r²SCAN predicts that C3Cl3CsO3Os (space group P2_1/c, no. 14) has a mean Bader charge on cesium atoms of 0.90 e, a mean Bader charge on osmium atoms of 1.35 e, a mean Bader charge on carbon atoms of 1.05 e, a mean Bader charge on oxygen atoms of -1.17 e and a mean Bader charge on chlorine atoms of -0.63 e.

r2SCAN+U gives CuMnO3F (space group C2/m) a mean Bader charge on copper atoms of 1.42 e, a mean Bader charge on manganese atoms of 2.08 e, a mean Bader charge on oxygen atoms of -0.94 e and a mean Bader charge on fluorine atoms of -0.68 e.

r²SCAN gives BaPa2O6 (space group P-3m1) a mean Bader charge on barium atoms of 1.60 e, a mean Bader charge on protactinium atoms of 2.97 e and a mean Bader charge on oxygen atoms of -1.26 e.

r²SCAN predicts that CaLaCuAl (space group F-43m) has a mean Bader charge on calcium atoms of 1.31 e, a mean Bader charge on lanthanum atoms of 1.14 e, a mean Bader charge on copper atoms of -1.07 e and a mean Bader charge on aluminum atoms of -1.38 e.

r²SCAN gives GaRu3Y4 (space group P4/mmm, no. 123) a mean Bader charge on yttrium atoms of 1.52 e, a mean Bader charge on ruthenium atoms of -1.66 e and a mean Bader charge on gallium atoms of -1.10 e.

r²SCAN predicts that L21 GaNi2V has a mean Bader charge on nickel atoms of -0.59 e, a mean Bader charge on vanadium atoms of 1.10 e and a mean Bader charge on gallium atoms of 0.08 e.

r²SCAN gives HfIr2Si (space group Cmcm, no. 63) a mean Bader charge on iridium atoms of -1.37 e, a mean Bader charge on hafnium atoms of 1.86 e and a mean Bader charge on silicon atoms of 0.87 e.

r²SCAN gives HfNi2Si2 (space group I4/mmm, no. 139) a mean Bader charge on hafnium atoms of 1.75 e, a mean Bader charge on nickel atoms of -0.64 e and a mean Bader charge on silicon atoms of -0.24 e.

r2SCAN+rVV10 gives Ag8SnTe6 (space group Pmn2_1, no. 31) a mean Bader charge on silver atoms of 0.17 e, a mean Bader charge on tin atoms of 0.81 e and a mean Bader charge on tellurium atoms of -0.36 e.

r2SCAN+rVV10 predicts that C12H14N4O2 (space group P2_1/c, no. 14) has a mean Bader charge on carbon atoms of 0.52 e, a mean Bader charge on hydrogen atoms of 0.09 e, a mean Bader charge on oxygen atoms of -1.22 e and a mean Bader charge on nitrogen atoms of -1.28 e.

r2SCAN+rVV10 gives C2I9La5 (space group P-1, no. 2) a mean Bader charge on lanthanum atoms of 1.77 e, a mean Bader charge on carbon atoms of -1.33 e and a mean Bader charge on iodine atoms of -0.68 e.

r2SCAN+rVV10 gives cesium magnesium tribromide (space group P6_3/mmc, no. 194) a mean Bader charge on cesium atoms of 0.87 e, a mean Bader charge on magnesium atoms of 1.71 e and a mean Bader charge on bromine atoms of -0.86 e.

r2SCAN+rVV10 predicts that HgK2S4Ti (space group I-4, no. 82) has a mean Bader charge on potassium atoms of 0.84 e, a mean Bader charge on mercury atoms of 0.59 e, a mean Bader charge on titanium atoms of 1.81 e and a mean Bader charge on sulfur atoms of -1.02 e.

r2SCAN+rVV10 predicts that C11H10N2O3 (space group P-1) has a mean Bader charge on carbon atoms of 0.18 e, a mean Bader charge on hydrogen atoms of 0.09 e, a mean Bader charge on oxygen atoms of -0.74 e and a mean Bader charge on nitrogen atoms of -0.37 e.

r2SCAN+rVV10 gives C7H3KN2O6 (space group C2/c, no. 15) a mean Bader charge on potassium atoms of 0.89 e, a mean Bader charge on carbon atoms of 0.34 e, a mean Bader charge on oxygen atoms of -0.75 e, a mean Bader charge on nitrogen atoms of 0.38 e and a mean Bader charge on hydrogen atoms of 0.17 e.

r²SCAN predicts that FeRuTi2 (space group Fm-3m, no. 225) has a mean Bader charge on titanium atoms of 1.38 e, a mean Bader charge on iron atoms of -0.98 e and a mean Bader charge on ruthenium atoms of -1.79 e.